Computed values

crystal	space group	theory	result
Al2(SeO3)3·6H2O	P-62c	r2SCAN+rVV10	zz component of the Al electric-field-gradient tensor in its principal axis system -0.29 ×10²¹ V/m²; aluminum electric field gradient (EFG) asymmetry parameter 0.00; Al NQCC (absolute value) 1.01 MHz; highest nuclear quadrupole resonance frequency of aluminum 0.303 MHz; zz component of the Se electric-field-gradient tensor in its principal axis system -36.4 ×10²¹ V/m²; selenium electric field gradient (EFG) asymmetry parameter 0.16
GaBO3	Pnma	r2SCAN meta-GGA	zz component of the Ga electric-field-gradient tensor in its principal axis system 3.76 ×10²¹ V/m²; gallium electric field gradient (EFG) asymmetry parameter 0.85; Ga NQCC (absolute value) 15.5 MHz; highest nuclear quadrupole resonance frequency of gallium 8.65 MHz; zz component of the B electric-field-gradient tensor in its principal axis system 3.02 ×10²¹ V/m²; boron electric field gradient (EFG) asymmetry parameter 0.11
NbFeNiRh	#47	r2SCAN meta-GGA	zz component of the Nb electric-field-gradient tensor in its principal axis system -0.68 ×10²¹ V/m²; niobium electric field gradient (EFG) asymmetry parameter 0.33; Nb NQCC (absolute value) 5.26 MHz; highest nuclear quadrupole resonance frequency of niobium 0.869 MHz; zz component of the Fe electric-field-gradient tensor in its principal axis system 2.88 ×10²¹ V/m²; iron electric field gradient (EFG) asymmetry parameter 0.97
IrIn8Bi2	P-1	r2SCAN meta-GGA	zz component of the Bi electric-field-gradient tensor in its principal axis system 15.3 ×10²¹ V/m²; bismuth electric field gradient (EFG) asymmetry parameter 0.32; Bi NQCC (absolute value) 156 MHz; highest nuclear quadrupole resonance frequency of bismuth 25.8 MHz
Ca2Pt2InGe3	Cm	r2SCAN meta-GGA	zz component of the In electric-field-gradient tensor in its principal axis system 8.09 ×10²¹ V/m²; indium electric field gradient (EFG) asymmetry parameter 0.07; In NQCC (absolute value) 151 MHz; highest nuclear quadrupole resonance frequency of indium 25.1 MHz
Bi2Si2O7	#12	r2SCAN meta-GGA	zz component of the Bi electric-field-gradient tensor in its principal axis system 15.2 ×10²¹ V/m²; bismuth electric field gradient (EFG) asymmetry parameter 0.55; Bi NQCC (absolute value) 155 MHz; highest nuclear quadrupole resonance frequency of bismuth 25.1 MHz; zz component of the Si electric-field-gradient tensor in its principal axis system 1.77 ×10²¹ V/m²; silicon electric field gradient (EFG) asymmetry parameter 0.76
Pd8Si2P	C2/m	r2SCAN meta-GGA	zz component of the Si electric-field-gradient tensor in its principal axis system -1.33 ×10²¹ V/m²; silicon electric field gradient (EFG) asymmetry parameter 0.21; zz component of the P electric-field-gradient tensor in its principal axis system 0.42 ×10²¹ V/m²; phosphorus electric field gradient (EFG) asymmetry parameter 0.40
NiPt6Al	#69	r2SCAN meta-GGA	zz component of the Ni electric-field-gradient tensor in its principal axis system 1.49 ×10²¹ V/m²; Ni NQCC (absolute value) 5.82 MHz; highest nuclear quadrupole resonance frequency of nickel 3.06 MHz; zz component of the Al electric-field-gradient tensor in its principal axis system -1.13 ×10²¹ V/m²; aluminum electric field gradient (EFG) asymmetry parameter 0.38
TlAuZrSe3	#11	r2SCAN+rVV10	zz component of the Tl electric-field-gradient tensor in its principal axis system 4.60 ×10²¹ V/m²; thallium electric field gradient (EFG) asymmetry parameter 0.88; zz component of the Zr electric-field-gradient tensor in its principal axis system -4.50 ×10²¹ V/m²; zirconium electric field gradient (EFG) asymmetry parameter 0.46; Zr NQCC (absolute value) 19.1 MHz; highest nuclear quadrupole resonance frequency of zirconium 5.53 MHz
BiZrSbO6	P-31c	r2SCAN meta-GGA	zz component of the Bi electric-field-gradient tensor in its principal axis system -3.66 ×10²¹ V/m²; bismuth electric field gradient (EFG) asymmetry parameter 0.00; Bi NQCC (absolute value) 37.3 MHz; highest nuclear quadrupole resonance frequency of bismuth 6.22 MHz; zz component of the Zr electric-field-gradient tensor in its principal axis system 8.12 ×10²¹ V/m²; zirconium electric field gradient (EFG) asymmetry parameter 0.00
PuRh2Au	#123	r2SCAN meta-GGA	zz component of the Rh electric-field-gradient tensor in its principal axis system -8.00 ×10²¹ V/m²
Y4Pd3Cu	#25	r2SCAN meta-GGA	zz component of the Cu electric-field-gradient tensor in its principal axis system -3.99 ×10²¹ V/m²; copper electric field gradient (EFG) asymmetry parameter 0.37; Cu NQCC (absolute value) 21.2 MHz; highest nuclear quadrupole resonance frequency of copper 10.8 MHz
La2AgGa2	#12	r2SCAN meta-GGA	zz component of the Ag electric-field-gradient tensor in its principal axis system 8.69 ×10²¹ V/m²; silver electric field gradient (EFG) asymmetry parameter 0.39
La3Rh4Al2	C2/m	r2SCAN meta-GGA	zz component of the Al electric-field-gradient tensor in its principal axis system 2.91 ×10²¹ V/m²; aluminum electric field gradient (EFG) asymmetry parameter 0.35; Al NQCC (absolute value) 10.3 MHz; highest nuclear quadrupole resonance frequency of aluminum 3.03 MHz
CaRh4In8	#139	r2SCAN meta-GGA	zz component of the Ca electric-field-gradient tensor in its principal axis system 1.90 ×10²¹ V/m²; calcium electric field gradient (EFG) asymmetry parameter 0.00; Ca NQCC (absolute value) 1.87 MHz; highest nuclear quadrupole resonance frequency of calcium 0.401 MHz; zz component of the Rh electric-field-gradient tensor in its principal axis system -2.32 ×10²¹ V/m²; rhodium electric field gradient (EFG) asymmetry parameter 0.12
CsLiSbCl6	#149	r2SCAN+rVV10	zz component of the Cs electric-field-gradient tensor in its principal axis system -7.30 ×10²¹ V/m²; cesium electric field gradient (EFG) asymmetry parameter 0.00; Cs NQCC (absolute value) 0.606 MHz; highest nuclear quadrupole resonance frequency of cesium 0.130 MHz; zz component of the Li electric-field-gradient tensor in its principal axis system 0.00 ×10²¹ V/m²; zz component of the Sb electric-field-gradient tensor in its principal axis system -0.37 ×10²¹ V/m²